Calculated properties

[DFT-r2SCAN] Au2PdSn (F-43m): energy above hull = 103 meV/atom, cohesive energy = 3.70 eV/atom, states at Fermi level = 0.39 per eV per atom, unenhanced Sommerfeld coefficient = 3.68 mJ/(mol K²), density = 14.3 g/cm³, formation energy with spin-orbit coupling = -0.143 eV/atom
[DFT-r2SCAN] BaMg₃Zn (P6₃/mmc, #194): energy above hull = 102 meV/atom, cohesive energy = 1.75 eV/atom, states at Fermi level = 0.68 per eV per atom, unenhanced Sommerfeld coefficient = 8.00 mJ/(mol K²), density = 3.29 g/cm³